DFT-r2SCAN run on TcFe5Ga4 (space group Pmmm) finished: cell volume = 130.6 Å³, number of atoms in the cell = 10, volume per atom = 13.06 Å³
r2SCAN+rVV10 run on mercury hafnium bromide (Hg₂HfBr₆) (space group P1̄, triclinic) finished: cell volume (9 atoms) = 272.8 Å³, volume per atom = 30.31 Å³
r2SCAN+U run on vanadium fluoride (VF₂) (space group P4₂/mnm, tetragonal) finished: cell volume = 75.06 Å³, number of formula units Z = 2
HISS run on Bi2 In1 Mg1 Mn4 Pd8 (space group C2/m, monoclinic) finished: cell volume (Z = 2) = 546.7 Å³